DFT results

Compound  Space group  Case  Functional  Electronic heat capacity coefficient [mJ/(mol K²)]
TiNb2Ge  #63  -  PBEsol+DMFT  8.180
MnFeW2P4  #187  2 + 2 superlattice  PBEsol+DMFT  30.512
Ir2CoAl4 (0001) surface  #166  6.6 Å film  PBEsol+DMFT  9.576
FeB-type titanium monosilicide (TiSi)  -  +1% biaxial strain in the (001) plane  PBEsol+DMFT  1.274